| Formula | Space group | Theory | Result |
|---|---|---|---|
| ordered ZnSe0.5S0.5 | R3m, no. 160 | DFT-r2SCAN | powder SHG coefficient 12.8 pm/V; d_max for E(2ω) ∥ E(ω) 18.3 pm/V; Miller δ 0.108 pm/V |
| Zn2SnSiN4 | I-4 | DFT-r2SCAN | powder SHG coefficient 4.97 pm/V; d_max for E(2ω) ∥ E(ω) 6.79 pm/V; Miller δ 0.048 pm/V |
| RbNbB2O6 | Pmn2_1, no. 31 | DFT-r2SCAN | powder SHG coefficient 0.71 pm/V; d_max for E(2ω) ∥ E(ω) 1.09 pm/V; Miller δ 0.070 pm/V |
| CaY2HfO6 | R3, no. 146 | DFT-r2SCAN | powder SHG coefficient 0.66 pm/V; d_max for E(2ω) ∥ E(ω) 1.00 pm/V; Miller δ 0.030 pm/V |
| lutetium scandate | P6_3cm, no. 185 | DFT-r2SCAN | powder SHG coefficient 0.54 pm/V; d_max for E(2ω) ∥ E(ω) 1.10 pm/V; Miller δ 0.019 pm/V |
| Ca4AsNSe | I4mm, no. 107 | DFT-r2SCAN | powder SHG coefficient 3.14 pm/V; d_max for E(2ω) ∥ E(ω) 3.67 pm/V; Miller δ 0.019 pm/V |
| CaAg2ZrF8 | I-4, no. 82 | DFT-r2SCAN | powder SHG coefficient 0.47 pm/V; d_max for E(2ω) ∥ E(ω) 0.65 pm/V; Miller δ 0.105 pm/V |
| tungsten dinitride | P6_422, no. 181 | DFT-r2SCAN | powder SHG coefficient 0.00 pm/V; d_max for E(2ω) ∥ E(ω) 0.00 pm/V |